crystal & symmetry & case & theory & emission width at 300 K (hole capture at charge -1) [eV] \\
\hline
BeGeN2 & Pna2_1, orthorhombic & Cr incorporated on the Ge sublattice (Cr_Ge) & r2SCAN with HSE06 band edges & 0.61 \\